DFT results

Ag3B (P6_322), on the lattice of Pd3B by DFT (r2SCAN) → DOS within ~0.2 eV of E_F 0.165 states/eV per atom
Hf2GaN (R3m), (11-20) surface, 7.9 Å film by hybrid DFT (HSE06) → DOS within ~0.2 eV of E_F 0.432 states/eV per atom
LaMn3Ge2 (P6_3/mmc), (10-10) surface, 3.5 Å film by DFT (PBEsol) → DOS within ~0.2 eV of E_F 1.175 states/eV per atom, electron spin polarization in an energy window around E_F -26.22 %, highest spin magnetic moment among all atomic sites 3.719 Bohr magnetons
CaHfN2 (R-3m) by SOGGA → DOS within ~0.2 eV of E_F 0.507 states/eV per atom, Fermi-surface average of v_F 3.178 10⁵ m/s
ScHf4N4 (I4/m), (001) surface, 6.7 Å film by hybrid DFT (HSE06) → DOS within ~0.2 eV of E_F 0.328 states/eV per atom
CrNb4 (C2/m) by r2SCAN+rVV10 → DOS within ~0.2 eV of E_F 1.129 states/eV per atom
Ta4Ni3 (P6/mmm) by hybrid DFT (HSE06) → DOS within ~0.2 eV of E_F 0.656 states/eV per atom, shear modulus (VRH average) 129.0 GPa, Young's modulus E in the Hill approximation 325.4 GPa, elastic constant C11 433.9 GPa, elastic constant C12 120.2 GPa, elastic constant C13 126.8 GPa
Sc2Pt3Sn (P-3m1), (10-10) surface, 4.0 Å film by vdW-DF3-opt2 (remark: doubtful) → DOS within ~0.2 eV of E_F 0.596 states/eV per atom
TiNb3C2N2 (I4/mmm) by HSE12s → DOS within ~0.2 eV of E_F 0.335 states/eV per atom
Cr2AlC (R3m) by DFT (LDA) → DOS within ~0.2 eV of E_F 0.859 states/eV per atom, Fermi-surface average of v_F 2.484 10⁵ m/s
ordered Au2Te0.5Se2.5 (I4/m), on the lattice of Ag4TeSe5 by r2SCAN+D3(BJ) → DOS within ~0.2 eV of E_F 0.438 states/eV per atom
A15 Nb3Au, -0.75% uniaxial strain along [001] by DFT (PBEsol) → DOS within ~0.2 eV of E_F 1.427 states/eV per atom, E_strained − E_unstrained 1.059 meV per atom, longitudinal stress in uniaxial tension (+) or compression (−) -2.414 GPa